Calculations on CaAu2InS4 (space group I-42m) with vdW-DF-cx yield a mean atomic volume of 22 Å3/atom.